First-principles data

* cubic indium phosphide (No. 216), Znᵢ defect: r2SCAN+rVV10 with HSE06 band edges (remark: further charges may be stable) number of singly occupied orbitals in the +2 charge state 0.00, number of singly occupied orbitals in the +1 charge state 1
* t-zirconia, Ruᵢ defect: r2SCAN with HSE06 band edges (remark: further charges may be stable) number of singly occupied orbitals in the +4 charge state 0.00, number of singly occupied orbitals in the +3 charge state 1, number of singly occupied orbitals in the +2 charge state 0.00, number of singly occupied orbitals in the 0 charge state 0.00
* CaAu₂O₄ (calcium gold oxide) (No. 88), N_{O} defect: r2SCAN with HSE06 band edges number of singly occupied orbitals in the +1 charge state 0.00, number of singly occupied orbitals in the 0 charge state 1, number of singly occupied orbitals in the -1 charge state 0.00
* half-Heusler PtScSb (No. 216), Vac_{Sb} defect: r2SCAN with HSE06 band edges (remark: further charges may be stable) number of singly occupied orbitals in the 0 charge state 1, number of singly occupied orbitals in the -1 charge state 0.00, number of singly occupied orbitals in the -2 charge state 1
* SrCa₄O₅ (strontium calcium oxide) (No. 12), N_{O} defect, 2c site (0, 0, 0.5): r2SCAN with HSE06 band edges number of singly occupied orbitals in the +2 charge state 1, number of singly occupied orbitals in the +1 charge state 2, number of singly occupied orbitals in the 0 charge state 1, number of singly occupied orbitals in the -1 charge state 0.00
* La₂ZnPtO₆ (lanthanum zinc platinum oxide) (No. 14), Vac_{Pt} defect: r2SCAN with HSE06 band edges (remark: further charges may be stable) number of singly occupied orbitals in the +2 charge state 0.00, number of singly occupied orbitals in the 0 charge state 0.00, number of singly occupied orbitals in the -3 charge state 1, number of singly occupied orbitals in the -4 charge state 0.00
* Cu2HgSiTe2Se2 (C2), Te vacancy: r2SCAN+rVV10 with HSE06 band edges number of singly occupied orbitals in the 0 charge state 0.00, number of singly occupied orbitals in the -1 charge state 1
* AgCu2TaSe4 (P-42m), Se vacancy: r2SCAN+rVV10 with HSE06 band edges number of singly occupied orbitals in the +1 charge state 1, number of singly occupied orbitals in the 0 charge state 0.00, number of singly occupied orbitals in the -1 charge state 1
* NaRhZrO4 (Imma), Rh on Na's site: r2SCAN with HSE06 band edges (remark: further charges may be stable) number of singly occupied orbitals in the +1 charge state 3, number of singly occupied orbitals in the 0 charge state 2, number of singly occupied orbitals in the -1 charge state 1, number of singly occupied orbitals in the -2 charge state 0.00, number of singly occupied orbitals in the -4 charge state 2
* Al₄SbAs₃ (No. 215), Vac_{Al} defect: r2SCAN+rVV10 with HSE06 band edges (remark: further charges may be stable) number of singly occupied orbitals in the +3 charge state 0.00, number of singly occupied orbitals in the +1 charge state 0.00, number of singly occupied orbitals in the -1 charge state 0.00, number of singly occupied orbitals in the -2 charge state 1
* Zn₂MoO₇Te (No. 4), Zn_{Te} defect: r2SCAN with HSE06 band edges number of singly occupied orbitals in the +3 charge state 1, number of singly occupied orbitals in the +2 charge state 2, number of singly occupied orbitals in the +1 charge state 1, number of singly occupied orbitals in the 0 charge state 0.00, number of singly occupied orbitals in the -1 charge state 1, number of singly occupied orbitals in the -2 charge state 0.00
* Cd₂Si₂AsP₃ (No. 5), Vac_{P} defect, 4c site (0.25, 0.24, 0.3): r2SCAN with HSE06 band edges (remark: further charges may be stable) number of singly occupied orbitals in the +3 charge state 0.00, number of singly occupied orbitals in the +1 charge state 0.00, number of singly occupied orbitals in the 0 charge state 1, number of singly occupied orbitals in the -1 charge state 0.00
* cesium hexachlorogermanate (Cs₂GeCl₆) (No. 225), Ba_{Cs} defect: r2SCAN+rVV10 with HSE06 band edges (remark: further charges may be stable) number of singly occupied orbitals in the +1 charge state 0.00, number of singly occupied orbitals in the 0 charge state 1
* MgCdTe₂ (magnesium cadmium telluride) (No. 26), Teᵢ defect: r2SCAN+rVV10 with HSE06 band edges (remark: further charges may be stable) number of singly occupied orbitals in the +2 charge state 0.00, number of singly occupied orbitals in the +1 charge state 1, number of singly occupied orbitals in the 0 charge state 0.00, number of singly occupied orbitals in the -2 charge state 0.00
* C9H10N4S2 (P-1), Si on N's site, site 2i at 0.28 0.49 0.97: r2SCAN+rVV10 with HSE06 band edges number of singly occupied orbitals in the +1 charge state 0.00, number of singly occupied orbitals in the 0 charge state 1, number of singly occupied orbitals in the -1 charge state 0.00
* barium metatantalate (BaTa₂O₆) (No. 162), F_{O} defect: r2SCAN with HSE06 band edges number of singly occupied orbitals in the +1 charge state 0.00, number of singly occupied orbitals in the 0 charge state 1, number of singly occupied orbitals in the -1 charge state 0.00
* CaO2 (C2/c), Cl on O's site: r2SCAN with HSE06 band edges number of singly occupied orbitals in the +1 charge state 0.00, number of singly occupied orbitals in the 0 charge state 1, number of singly occupied orbitals in the -1 charge state 0.00
* Sr2CoTaO6 (Fm-3m), Ni on Ta's site: r2SCAN with HSE06 band edges (remark: further charges may be stable) number of singly occupied orbitals in the -1 charge state 2, number of singly occupied orbitals in the -2 charge state 3, number of singly occupied orbitals in the -3 charge state 2
* barium zincate (BaZnO₂) (No. 152), Vac_{Zn} defect: r2SCAN with HSE06 band edges (remark: further charges may be stable) number of singly occupied orbitals in the +2 charge state 0.00, number of singly occupied orbitals in the +1 charge state 1, number of singly occupied orbitals in the 0 charge state 2, number of singly occupied orbitals in the -1 charge state 1, number of singly occupied orbitals in the -2 charge state 0.00
* lutetium niobate (LuNbO₄) (No. 13), Mg_{Lu} defect: r2SCAN with HSE06 band edges (remark: further charges may be stable) number of singly occupied orbitals in the +3 charge state 0.00, number of singly occupied orbitals in the 0 charge state 1, number of singly occupied orbitals in the -1 charge state 0.00
* W2MoSe6 (P-6m2), W vacancy: r2SCAN+rVV10 with HSE06 band edges number of singly occupied orbitals in the -3 charge state 1, number of singly occupied orbitals in the -4 charge state 0.00
* rock-salt magnesium selenide (No. 225), Li_{Mg} defect: r2SCAN with HSE06 band edges (remark: further charges may be stable) number of singly occupied orbitals in the 0 charge state 1, number of singly occupied orbitals in the -1 charge state 0.00
* hafnium(IV) nitride (Hf₃N₄) (No. 12), Hfᵢ defect: r2SCAN with HSE06 band edges (remark: further charges may be stable) number of singly occupied orbitals in the +4 charge state 0.00, number of singly occupied orbitals in the +3 charge state 1, number of singly occupied orbitals in the +2 charge state 0.00
* lithium niobite (LiNbO₂), Cl_{O} defect: r2SCAN with HSE06 band edges number of singly occupied orbitals in the +1 charge state 0.00, number of singly occupied orbitals in the 0 charge state 1